Q: What does r2SCAN give for CdCe2N2Te2 [P42/nmc, No. 137]?
A: The Ce–N nearest-neighbor distance is 2.30 Å and the Cd–Te nearest-neighbor distance is 2.82 Å.